Simulation summary

Nb1 Ti5 (Pmmm, no. 47) | PET-MAD-S 1.6 (machine-learned potential) (remark: doubtful: it relaxed to a cell whose proportions differ from the given one's by over 8%) | cell volume V (Z = 1) 105.5 Å³
Al2 Cu1 Ga1 S5 (C2, no. 5) | r²SCAN | volume of the unit cell (36 atoms) 726.1 Å³